Within r2SCAN+rVV10 with HSE06 band edges, a N-for-Se substitution in orthorhombic BaGa2Se4 in Cccm, orthorhombic (site 8l at 0.24 0.91 0) is found to have a (0/+1) level relative to the valence band maximum of 0.10 eV, a (0/+1) level's depth below the conduction band minimum of 2.71 eV, a (−1/0) level relative to the valence band maximum of 0.89 eV and a (−1/0) level's depth below the conduction band minimum of 1.92 eV.
Interstitial Sb in α-AgSbS2 in C2/c was studied in r2SCAN with HSE06 band edges (remark: further charges may be stable), where its (+1/+2) level relative to the valence band maximum equals 0.91 eV, its (+1/+2) level's depth below the conduction band minimum equals 1.21 eV, its (−1/+1) level relative to the valence band maximum equals 1.04 eV and its (−1/+1) level's depth below the conduction band minimum equals 1.08 eV.
A Cl-for-S substitution in spinel Y2MgS4 in Fd-3m, cubic was studied in HSE06 (remark: further charges may be stable), where its (0/+1) level relative to the valence band maximum equals 2.74 eV and its (0/+1) level's depth below the conduction band minimum equals 0.04 eV.
An Ag interstitial in cubic yttrium(III) oxide in Ia-3, cubic was studied in r2SCAN with HSE06 band edges, where its (+2/+3) level relative to the valence band maximum equals 0.62 eV, its (+2/+3) level's depth below the conduction band minimum equals 5.04 eV, its (+1/+2) level relative to the valence band maximum equals 1.03 eV and its (+1/+2) level's depth below the conduction band minimum equals 4.62 eV.